Simulation summary

Ga7Al2 (P-31m) / r²SCAN / field gradient Vzz (Al) 0.45 ×10²¹ V/m² / field gradient's asymmetry (Al) 0.00 / quadrupole coupling size (Al) 1.58 MHz / highest NQR line (Al) 0.475 MHz